Computed values

Task: estimate the r2SCAN result for Ni₂PdSi in Cmcm.
Answer: Drude plasma energy ħΩ_p 4.75 eV, r.m.s. Fermi speed 4.52 ×10⁵ m/s, ρ0 × λ 10.2 ×10⁻¹⁶ Ω m², smallest intraband plasma frequency 4.43 eV, maximum Drude plasma frequency 4.94 eV and ρ × λ (best axis) 9.30 ×10⁻¹⁶ Ω m²

Task: estimate the r2SCAN result for Co₅PdSe₈ in F-43m.
Answer: Drude plasma energy ħΩ_p 1.67 eV, r.m.s. Fermi speed 2.09 ×10⁵ m/s, ρ0 × λ 42.6 ×10⁻¹⁶ Ω m² and spin polarization of the current 48 %

Q: What does r2SCAN give for Ti3NbMn2 in P4/mmm?
A: The Drude plasma energy ħΩ_p is 4.87 eV, the r.m.s. Fermi speed is 3.87 ×10⁵ m/s, the ρ0 × λ is 8.62 ×10⁻¹⁶ Ω m², the smallest intraband plasma frequency is 3.17 eV, the maximum Drude plasma frequency is 5.52 eV and the ρ × λ (best axis) is 6.73 ×10⁻¹⁶ Ω m².

Q: What does r2SCAN give for Ca₂Ni₂In in C2/c?
A: The Drude plasma energy ħΩ_p is 2.76 eV, the r.m.s. Fermi speed is 3.30 ×10⁵ m/s, the ρ0 × λ is 24.0 ×10⁻¹⁶ Ω m², the smallest intraband plasma frequency is 2.36 eV, the maximum Drude plasma frequency is 3.34 eV and the ρ × λ (best axis) is 18.8 ×10⁻¹⁶ Ω m².

Q: What does r2SCAN give for Nb₄SnC₂N in P-6m2?
A: The Drude plasma energy ħΩ_p is 4.95 eV, the r.m.s. Fermi speed is 5.92 ×10⁵ m/s, the ρ0 × λ is 12.3 ×10⁻¹⁶ Ω m², the smallest intraband plasma frequency is 2.88 eV, the maximum Drude plasma frequency is 5.71 eV and the ρ × λ (best axis) is 9.47 ×10⁻¹⁶ Ω m².

Q: What does r²SCAN+rVV10 give for Ti₂PTe₂ in R-3m?
A: The Drude plasma energy ħΩ_p is 3.23 eV, the r.m.s. Fermi speed is 4.81 ×10⁵ m/s, the ρ0 × λ is 23.2 ×10⁻¹⁶ Ω m², the smallest intraband plasma frequency is 1.62 eV, the maximum Drude plasma frequency is 3.78 eV and the ρ × λ (best axis) is 16.9 ×10⁻¹⁶ Ω m².

Task: estimate the r2SCAN result for YAgGa₆ in P4/mmm.
Answer: Drude plasma energy ħΩ_p 4.40 eV, r.m.s. Fermi speed 9.02 ×10⁵ m/s, ρ0 × λ 24.4 ×10⁻¹⁶ Ω m², smallest intraband plasma frequency 3.53 eV, maximum Drude plasma frequency 4.78 eV and ρ × λ (best axis) 21.0 ×10⁻¹⁶ Ω m²

Q: What does r2SCAN give for La₅RuPt₂ in C2/m?
A: The Drude plasma energy ħΩ_p is 2.70 eV, the r.m.s. Fermi speed is 3.47 ×10⁵ m/s, the ρ0 × λ is 25.5 ×10⁻¹⁶ Ω m², the smallest intraband plasma frequency is 2.47 eV, the maximum Drude plasma frequency is 2.96 eV and the ρ × λ (best axis) is 21.2 ×10⁻¹⁶ Ω m².

Task: estimate the r2SCAN result for LaAu₄In₃ in R-3m.
Answer: Drude plasma energy ħΩ_p 5.26 eV, r.m.s. Fermi speed 7.71 ×10⁵ m/s, ρ0 × λ 14.6 ×10⁻¹⁶ Ω m², smallest intraband plasma frequency 3.68 eV, maximum Drude plasma frequency 5.90 eV and ρ × λ (best axis) 12.2 ×10⁻¹⁶ Ω m²

Task: estimate the r²SCAN+rVV10 result for Y₅TeSe₅ in C2/m.
Answer: Drude plasma energy ħΩ_p 3.98 eV, r.m.s. Fermi speed 6.88 ×10⁵ m/s, ρ0 × λ 22.3 ×10⁻¹⁶ Ω m², smallest intraband plasma frequency 3.16 eV, maximum Drude plasma frequency 4.50 eV and ρ × λ (best axis) 18.6 ×10⁻¹⁶ Ω m²

Q: What does r2SCAN give for Ag5Ga3 in P-4m2?
A: The Drude plasma energy ħΩ_p is 6.26 eV, the r.m.s. Fermi speed is 9.16 ×10⁵ m/s, the ρ0 × λ is 12.7 ×10⁻¹⁶ Ω m², the smallest intraband plasma frequency is 4.63 eV, the maximum Drude plasma frequency is 6.94 eV and the ρ × λ (best axis) is 10.8 ×10⁻¹⁶ Ω m².

Task: estimate the r2SCAN result for Y₃Pd₄ in R-3.
Answer: Drude plasma energy ħΩ_p 2.87 eV, r.m.s. Fermi speed 4.18 ×10⁵ m/s, ρ0 × λ 26.4 ×10⁻¹⁶ Ω m², smallest intraband plasma frequency 2.81 eV, maximum Drude plasma frequency 2.99 eV and ρ × λ (best axis) 24.1 ×10⁻¹⁶ Ω m²

Q: What does r2SCAN give for CoZn₁₅ in P-6m2?
A: The Drude plasma energy ħΩ_p is 5.78 eV, the r.m.s. Fermi speed is 8.61 ×10⁵ m/s, the ρ0 × λ is 14.7 ×10⁻¹⁶ Ω m², the smallest intraband plasma frequency is 5.76 eV, the maximum Drude plasma frequency is 5.81 eV and the ρ × λ (best axis) is 14.6 ×10⁻¹⁶ Ω m².

Task: estimate the r2SCAN result for CaAuZn₅ in Pnma.
Answer: Drude plasma energy ħΩ_p 2.79 eV, r.m.s. Fermi speed 5.51 ×10⁵ m/s, ρ0 × λ 37.9 ×10⁻¹⁶ Ω m², smallest intraband plasma frequency 2.48 eV, maximum Drude plasma frequency 3.11 eV and ρ × λ (best axis) 31.4 ×10⁻¹⁶ Ω m²

Q: What does r2SCAN give for HfPt4Al3 in R-3m?
A: The Drude plasma energy ħΩ_p is 4.85 eV, the r.m.s. Fermi speed is 6.82 ×10⁵ m/s, the ρ0 × λ is 15.9 ×10⁻¹⁶ Ω m², the smallest intraband plasma frequency is 4.20 eV, the maximum Drude plasma frequency is 5.15 eV and the ρ × λ (best axis) is 14.7 ×10⁻¹⁶ Ω m².

Q: What does r2SCAN give for Ag₆(PF₆)F₆ in R-3?
A: The Drude plasma energy ħΩ_p is 0.44 eV, the r.m.s. Fermi speed is 0.58 ×10⁵ m/s, the ρ0 × λ is 158 ×10⁻¹⁶ Ω m², the smallest intraband plasma frequency is 0.26 eV, the maximum Drude plasma frequency is 0.50 eV and the ρ × λ (best axis) is 122 ×10⁻¹⁶ Ω m².

Q: What does r2SCAN give for Mg₄AgAu in C2/m?
A: The Drude plasma energy ħΩ_p is 6.89 eV, the r.m.s. Fermi speed is 11.4 ×10⁵ m/s, the ρ0 × λ is 12.4 ×10⁻¹⁶ Ω m², the smallest intraband plasma frequency is 5.88 eV, the maximum Drude plasma frequency is 7.52 eV and the ρ × λ (best axis) is 10.7 ×10⁻¹⁶ Ω m².

Task: estimate the r2SCAN result for Sc₂Ru₃Ga in R-3m.
Answer: Drude plasma energy ħΩ_p 4.08 eV, r.m.s. Fermi speed 4.10 ×10⁵ m/s, ρ0 × λ 13.0 ×10⁻¹⁶ Ω m², smallest intraband plasma frequency 3.83 eV, maximum Drude plasma frequency 4.53 eV and ρ × λ (best axis) 12.4 ×10⁻¹⁶ Ω m²

Task: estimate the r2SCAN result for Mg6In5 in Cmmm.
Answer: Drude plasma energy ħΩ_p 6.25 eV, r.m.s. Fermi speed 9.71 ×10⁵ m/s, ρ0 × λ 13.2 ×10⁻¹⁶ Ω m², smallest intraband plasma frequency 5.79 eV, maximum Drude plasma frequency 6.59 eV and ρ × λ (best axis) 12.2 ×10⁻¹⁶ Ω m²

Q: What does r²SCAN+rVV10 give for FrUZrTe5 in Pmma?
A: The Drude plasma energy ħΩ_p is 2.35 eV, the r.m.s. Fermi speed is 5.11 ×10⁵ m/s, the ρ0 × λ is 62.9 ×10⁻¹⁶ Ω m², the smallest intraband plasma frequency is 0.28 eV, the maximum Drude plasma frequency is 3.96 eV and the ρ × λ (best axis) is 25.5 ×10⁻¹⁶ Ω m².

Task: estimate the r2SCAN result for MgMnCo₂C in P4/mmm.
Answer: Drude plasma energy ħΩ_p 2.66 eV, r.m.s. Fermi speed 2.89 ×10⁵ m/s, ρ0 × λ 21.7 ×10⁻¹⁶ Ω m², smallest intraband plasma frequency 2.65 eV, maximum Drude plasma frequency 2.67 eV and ρ × λ (best axis) 21.7 ×10⁻¹⁶ Ω m²

Q: What does r2SCAN give for Ti₂Ta₂C₃ in C2/m?
A: The Drude plasma energy ħΩ_p is 2.87 eV, the r.m.s. Fermi speed is 3.69 ×10⁵ m/s, the ρ0 × λ is 24.2 ×10⁻¹⁶ Ω m², the smallest intraband plasma frequency is 2.66 eV, the maximum Drude plasma frequency is 3.16 eV and the ρ × λ (best axis) is 21.4 ×10⁻¹⁶ Ω m².

Task: estimate the r2SCAN result for NbBe₂ in Fd-3m.
Answer: Drude plasma energy ħΩ_p 2.97 eV, r.m.s. Fermi speed 3.12 ×10⁵ m/s and ρ0 × λ 19.0 ×10⁻¹⁶ Ω m²

Q: What does r2SCAN give for LaPdAgZn in R3m?
A: The Drude plasma energy ħΩ_p is 4.61 eV, the r.m.s. Fermi speed is 5.69 ×10⁵ m/s, the ρ0 × λ is 14.6 ×10⁻¹⁶ Ω m², the smallest intraband plasma frequency is 3.14 eV, the maximum Drude plasma frequency is 5.19 eV and the ρ × λ (best axis) is 12.0 ×10⁻¹⁶ Ω m².

Task: estimate the r2SCAN result for Pt₂CuAg in R3m.
Answer: Drude plasma energy ħΩ_p 7.04 eV, r.m.s. Fermi speed 8.55 ×10⁵ m/s, ρ0 × λ 8.63 ×10⁻¹⁶ Ω m², smallest intraband plasma frequency 4.91 eV, maximum Drude plasma frequency 7.89 eV and ρ × λ (best axis) 6.96 ×10⁻¹⁶ Ω m²

Task: estimate the r2SCAN result for Sr₆PtAg₂N in P2₁/c.
Answer: Drude plasma energy ħΩ_p 1.86 eV, r.m.s. Fermi speed 2.50 ×10⁵ m/s, ρ0 × λ 39.2 ×10⁻¹⁶ Ω m², smallest intraband plasma frequency 1.79 eV, maximum Drude plasma frequency 1.97 eV and ρ × λ (best axis) 35.4 ×10⁻¹⁶ Ω m²

Task: estimate the r2SCAN result for TiFeAl in Cmcm.
Answer: Drude plasma energy ħΩ_p 3.76 eV, r.m.s. Fermi speed 3.52 ×10⁵ m/s, ρ0 × λ 13.4 ×10⁻¹⁶ Ω m², smallest intraband plasma frequency 3.40 eV, maximum Drude plasma frequency 4.13 eV and ρ × λ (best axis) 10.8 ×10⁻¹⁶ Ω m²

Task: estimate the r2SCAN result for BaPdSi₃ in I4mm.
Answer: Drude plasma energy ħΩ_p 4.97 eV, r.m.s. Fermi speed 7.38 ×10⁵ m/s, ρ0 × λ 15.7 ×10⁻¹⁶ Ω m², smallest intraband plasma frequency 3.63 eV, maximum Drude plasma frequency 5.53 eV and ρ × λ (best axis) 13.3 ×10⁻¹⁶ Ω m²

Task: estimate the r2SCAN result for Cu₆Au₃Zn in P2₁/m.
Answer: Drude plasma energy ħΩ_p 6.84 eV, r.m.s. Fermi speed 9.32 ×10⁵ m/s, ρ0 × λ 10.2 ×10⁻¹⁶ Ω m², smallest intraband plasma frequency 6.43 eV, maximum Drude plasma frequency 7.37 eV and ρ × λ (best axis) 8.95 ×10⁻¹⁶ Ω m²

Q: What does r2SCAN give for Mg₃Pd in Pnma?
A: The Drude plasma energy ħΩ_p is 5.65 eV, the r.m.s. Fermi speed is 7.87 ×10⁵ m/s, the ρ0 × λ is 12.9 ×10⁻¹⁶ Ω m², the smallest intraband plasma frequency is 5.04 eV, the maximum Drude plasma frequency is 5.96 eV and the ρ × λ (best axis) is 11.7 ×10⁻¹⁶ Ω m².

Task: estimate the r2SCAN result for Ca6In5Bi in Cmmm.
Answer: Drude plasma energy ħΩ_p 3.92 eV, r.m.s. Fermi speed 7.50 ×10⁵ m/s, ρ0 × λ 25.4 ×10⁻¹⁶ Ω m², smallest intraband plasma frequency 3.52 eV, maximum Drude plasma frequency 4.52 eV and ρ × λ (best axis) 20.0 ×10⁻¹⁶ Ω m²

Q: What does r2SCAN give for U₃CrSb₅ in P6₃/mcm?
A: The Drude plasma energy ħΩ_p is 2.80 eV, the r.m.s. Fermi speed is 3.28 ×10⁵ m/s, the ρ0 × λ is 30.7 ×10⁻¹⁶ Ω m², the smallest intraband plasma frequency is 1.98 eV, the maximum Drude plasma frequency is 3.97 eV and the ρ × λ (best axis) is 19.7 ×10⁻¹⁶ Ω m².